First-principles data

tetragonal VO2 in P4/nmm by DFT (r2SCAN) → unit-cell volume (6 atoms) 62.34 Å³, volume per atom 10.39 Å³
hexagonal Ba2AgCuAs2 in P-6m2 by rev-vdW-DF2 → volume of the conventional unit cell 162.9 Å³, number of atoms in the cell 6, volume per atom 27.16 Å³
tetragonal Zr2AuZn in P4/mmm by DFT (r2SCAN) → volume of the conventional unit cell (4 atoms) 75.84 Å³, volume per atom 18.96 Å³
GeSiO4 in Cc by MACE-MPA-0+D3(BJ) (machine-learned potential) → volume of the unit cell 354.0 Å³, number of atoms in the cell 24
trigonal LaHfNi2Si2 in P-3m1 by DFT (r2SCAN) → volume of the unit cell (6 atoms) 105.5 Å³
rhombohedral In5N2PAs2 in R3m by DFT-PBEsol → cell volume (hexagonal axes, Z = 3) 662.8 Å³
tetragonal Sr2Zn3Ga4Pb in P-4m2 by DFT-PBEsol → unit cell volume 214.6 Å³, number of atoms in the cell 10, volume per atom 21.46 Å³
orthorhombic ZrGeSi2O8 in Cmm2 by MACE-MPA-0 (machine-learned potential) → volume of the conventional unit cell (24 atoms) 231.5 Å³, volume per atom 9.648 Å³
beta-cristobalite SiO2 in I-42d by optB88-vdW → unit-cell volume (12 atoms) 175.1 Å³
orthorhombic Mn2FeMoO6 in Pna21 by r²SCAN+U → volume of the unit cell 467.2 Å³, number of formula units Z 4
tetragonal CsLaNb2O7 in P4/mmm by DFT-PBE → unit cell volume (11 atoms) 177.1 Å³
Ta2NbAl9 in C2/m by DFT (LDA) → unit cell volume (Z = 2) 366.1 Å³
H-LaBO3 in P21/m by DFT (r2SCAN) → unit-cell volume 128.6 Å³, number of formula units Z 2
monoclinic AgPdO2 in P2/m by DFT (r2SCAN) → unit cell volume (Z = 2) 105.6 Å³
tetragonal Ca2CrO3Br in P4/nmm by r²SCAN+rVV10 (remark: not the ground state) → conventional cell volume 211.8 Å³, number of formula units Z 2
orthorhombic La2Pd3Au4 in Fmmm by DFT (r2SCAN) → unit cell volume 720.7 Å³, number of formula units Z 4
cubic AgPb3 in Pm-3m by DFT (r2SCAN) → cell volume (Z = 1) 110.4 Å³
MoAu5 in Cmmm by DFT (r2SCAN) (remark: not the ground state) → unit cell volume (12 atoms) 211.1 Å³
tetragonal ThNi2Ge2 in P4/nmm by DFT (r2SCAN) → conventional cell volume (10 atoms) 165.8 Å³
monoclinic La3CuO5 in C2/m by DFT (r2SCAN) → cell volume V 1214 Å³, number of atoms in the cell 72, volume per atom 16.86 Å³
tetragonal CuTlTe2 in P-4m2 by MACE-MPA-0 (machine-learned potential) → unit cell volume (4 atoms) 130.0 Å³, volume per atom 32.50 Å³
IrPtP in F-43m by DFT (r2SCAN) → unit-cell volume 177.1 Å³, number of atoms in the cell 12
orthorhombic Li2NiUO4 in Imm2 by r²SCAN+U → volume of the unit cell 171.7 Å³, number of atoms in the cell 16, volume per atom 10.73 Å³
tetragonal Ca2CuN2 in I4/mmm by PET-MAD-S 1.6 (machine-learned potential) → conventional cell volume 154.2 Å³, number of atoms in the cell 10